| Formula | Symmetry | Functional | net magnetization [μ_B/atom] |
|---|---|---|---|
| cubic intermetallic TaNbMoMn | F4̄3m | DFT (r2SCAN) | 0.2 |
| tetragonal Ti₂Fe₂Co₂InAl | P4̄m2 | DFT (r2SCAN) | 0.0 |